formula, space group, method, result
RaPdTeO6, P312, r²SCAN, cell volume 143.0 Å³; number of formula units Z 1
monoclinic diarsenic triselenide, -, r²SCAN, cell volume 564.6 Å³; number of atoms in the cell 20; volume per atom 28.23 Å³
GST225 (Ge2Sb2Te5), No. 8, PET-OMAD-S (machine-learned potential), cell volume 537.2 Å³; number of atoms in the cell 18
WCo3, Pm-3m, SevenNet-0 (machine-learned potential), cell volume (4 atoms) 46.73 Å³
Li5CoN3, No. 59, r²SCAN, cell volume 160.6 Å³; number of formula units Z 2
CuCoGe, No. 189, PET-OMat-S (machine-learned potential), cell volume 114.8 Å³; number of formula units Z 3; volume per atom 12.76 Å³
AgAlTeSe, No. 24, HSE06, cell volume (Z = 4) 443.6 Å³; volume per atom 27.73 Å³
RuPt, No. 123, MACE-MPA-0 (machine-learned potential), cell volume 29.27 Å³; number of atoms in the cell 2